Compound, Space group, Functional, Remark, Pugh ratio (K/G), Longitudinal speed of sound [km s⁻¹], Transverse sound velocity [km s⁻¹], Average acoustic velocity [km s⁻¹], T_D [K], κ_min [W/m-K]
vacancy-ordered double perovskite Cs2PdI6, -, r²SCAN+rVV10, -, 1.96, 2.20, 1.21, 1.35, 118, 0.22
tetragonal Ta5Mo4, I4/mmm, r²SCAN, "metallic, and in good metals electrons carry most of the heat", 2.80, 4.93, 2.42, 2.72, 316, 0.83
monoclinic Rb2K2RuO4, C2/m, r²SCAN, -, 2.85, 3.65, 1.78, 2.00, 219, 0.54
tetragonal Hf2Cu2GeSiAs2, P-4m2, r²SCAN, "metallic, and in good metals electrons carry most of the heat", 1.70, 5.00, 2.87, 3.19, 376, 0.94
orthorhombic Pd3Cu3Al2, Pmmm, r²SCAN, "metallic, and in good metals electrons carry most of the heat", 2.60, 5.39, 2.72, 3.05, 384, 1.1
orthorhombic Ca2SnO4, Pbam, r²SCAN, -, 1.86, 6.89, 3.85, 4.29, 543, 1.5
ThRu4B4, I41/acd, r²SCAN, "metallic, and in good metals electrons carry most of the heat", 1.88, 6.57, 3.67, 4.09, 532, 1.5
rhombohedral Hf2Fe9Al8, R-3m, r²SCAN, "metallic, and in good metals electrons carry most of the heat", 1.31, 6.12, 3.77, 4.15, 515, 1.3
SrScAu, P4/nmm, r²SCAN, "metallic, and in good metals electrons carry most of the heat", 3.02, 3.16, 1.51, 1.70, 166, 0.37
monoclinic RbSmP4O12, C2/c, r²SCAN, -, 1.17, 4.52, 2.85, 3.14, 390, 0.99
Ca2Rh5InP2, P4/mbm, r²SCAN, "metallic, and in good metals electrons carry most of the heat", 2.20, 5.30, 2.82, 3.15, 369, 0.94
monoclinic Hf4Rh5Pt, C2/m, r²SCAN, "metallic, and in good metals electrons carry most of the heat", 2.77, 4.63, 2.29, 2.57, 300, 0.79